Hf$_3$Zr$_3$NiSn$_2$ (space group P$\bar{6}$2m) was studied in r²SCAN, where its field gradient Vzz (Sn) equals 12.3 ×10²¹ V/m² and its field gradient's asymmetry (Sn) equals 0.00.